crystal	symmetry	functional	remark	result
ZnPbBi2	I-42d	r2SCAN+SOC	-	volume of the unit cell (Z = 4) 585.5 Å³
Ti2S	P6_3/mmc	r2SCAN+SOC	-	volume of the unit cell (6 atoms) 96.34 Å³; volume per atom 16.06 Å³
TeSe2	R-3m	r2SCAN+D3(BJ)	-	volume of the unit cell (hexagonal axes, 9 atoms) 251.1 Å³; volume per atom 27.90 Å³
Al2TaVO8	I-4	PET-OMAD-S+D3(BJ) (machine-learned potential)	-	volume of the unit cell (24 atoms) 222.3 Å³; volume per atom 9.263 Å³
Fe3Co4Ni5	Pmm2	PET-OMat-S (machine-learned potential)	-	volume of the unit cell 131.8 Å³; number of atoms in the cell 12
SrGa12O19	P63/mmc	HSE06	-	volume of the unit cell 663.7 Å³; number of atoms in the cell 64; volume per atom 10.37 Å³
Li4Ba3SrF12	Im-3m	r²SCAN	-	volume of the unit cell 490.0 Å³; number of formula units Z 2; volume per atom 12.25 Å³
Nb2WMoS8	P3m1	PBE+D3(BJ)	-	volume of the unit cell 215.6 Å³; number of atoms in the cell 12
MnInAl	Pmmm	PBEsol	-	volume of the unit cell 107.7 Å³; number of atoms in the cell 6
Cd2MgS3	I-4m2	PBEsol	-	volume of the unit cell (12 atoms) 288.1 Å³; volume per atom 24.01 Å³
Ce4SiBr6	Pbam	r2SCAN+U	-	volume of the unit cell (Z = 2) 868.6 Å³
Sr3CaAl8	P3m1	r²SCAN	-	volume of the unit cell 277.2 Å³; number of formula units Z 1
LiBeCl3	C2	r²SCAN	-	volume of the unit cell 424.0 Å³; number of formula units Z 4
NaFeMo2O8	C2/m	r2SCAN+U	-	volume of the unit cell 348.7 Å³; number of atoms in the cell 24; volume per atom 14.53 Å³
Zr8NiRuGa2	P422	HSE06	-	volume of the unit cell (Z = 1) 237.7 Å³; volume per atom 19.81 Å³
Ag	Im-3m	GFN1-xTB (tight binding)	-	volume of the unit cell (2 atoms) 38.09 Å³
Sr2ZrPbO6	P2_1/c	LDA	-	volume of the unit cell 277.5 Å³; number of formula units Z 2
LaCl2	I4/mmm	r²SCAN	-	volume of the unit cell (6 atoms) 157.7 Å³; volume per atom 26.28 Å³
CaLa2SnO6	R-3	HSE06	-	volume of the unit cell (hexagonal axes, 30 atoms) 435.3 Å³; volume per atom 14.51 Å³
MoWS4	Cm	PBE+D3(BJ)	-	volume of the unit cell 207.3 Å³; number of formula units Z 2; volume per atom 17.27 Å³
In3Al2As3Sb2	R3m	HISS	-	volume of the unit cell (hexagonal axes, 30 atoms) 847.6 Å³
ZnBe2Se3	I-4m2	r2SCAN+rVV10	-	volume of the unit cell (Z = 26) 2930 Å³
In4NP3	P3m1	r2SCAN+SOC	-	volume of the unit cell 184.4 Å³; number of formula units Z 1; volume per atom 23.05 Å³
GeZrO3	R3m	HSE06	-	volume of the unit cell (hexagonal axes) 214.7 Å³; number of formula units Z 3
K2RbSc3Te6	Cm	PET-MAD-S 1.6+D3(BJ) (machine-learned potential)	-	volume of the unit cell (24 atoms) 779.3 Å³
Si2STeSe2	Cm	LDA	doubtful: it relaxed to a cell whose proportions differ from the given one's by over 8%	volume of the unit cell 326.3 Å³; number of formula units Z 2
Si2CGe	Cm	PET-MAD-S 1.6 (machine-learned potential)	-	volume of the unit cell (16 atoms) 236.9 Å³; volume per atom 14.81 Å³
AgIn5S8	P-42m	r²SCAN	-	volume of the unit cell (14 atoms) 362.6 Å³
Cr2GeO4F2	Pnma	r²SCAN	not the ground state	volume of the unit cell 394.3 Å³; number of formula units Z 4; volume per atom 10.95 Å³
FeNiSe4	P2_1/c	PBEsol	-	volume of the unit cell (12 atoms) 191.9 Å³
Zn2SiF8	C2/m	r²SCAN	-	volume of the unit cell 237.2 Å³; number of atoms in the cell 22
NiAuCu2In8	I4/mmm	HSE06	-	volume of the unit cell 512.5 Å³; number of atoms in the cell 24; volume per atom 21.35 Å³